Calculated properties

Q: What does r²SCAN + spin-orbit coupling give for RbKPdCl4 (Pmmm)?
A: The valence-band spin-splitting energy is 0.00 meV, the valence-band spin-splitting coefficient α is 0.00 eV Å, the conduction-band spin splitting is 0.00 meV and the spin-splitting parameter α of the conduction band is 0.00 eV Å.

Q: What does r²SCAN+rVV10 shifted to the HSE06 gap give for CsAu3Se2 (P-3m1)?
A: The refractive index extrapolated to infinite wavelength is 2.55, the ε∞ is 6.48, the refractive index at a wavelength of 589 nm is 2.79, the long-wavelength refractive-index anisotropy is 0.121, the 589 nm birefringence is 0.203 and the energy at which direct absorption first reaches 1 per micrometre is 2.66 eV.

Task: estimate the r²SCAN result for G-type lanthanum disilicate (for T = 600 K).
Answer: median mean free path (MFP) of heat-conducting phonons 3.0 nm, κ-weighted median phonon speed 2.1 km/s and median phonon lifetime (heat-carrying modes) 1.3 ps

Task: estimate the HSE06 result for Zn3HgS4 (P-43m) (remark: doubtful: it includes the strain energy of another functional's geometry).
Answer: mixing enthalpy with respect to F-43m ZnS and F-43m HgS 15.61 meV per atom